DFT-r2SCAN gives BaSr2CaNi (P4/mmm) a unit cell volume (5 atoms) of 212.5 Å³.